PBEsol, with the gap widened to HSE06's run on Ag2WS4 (space group No. 121) finished: high-frequency dielectric constant with the band gap corrected to the HSE06 value = 5.9, static dielectric constant with the band gap corrected to the HSE06 value = 6.4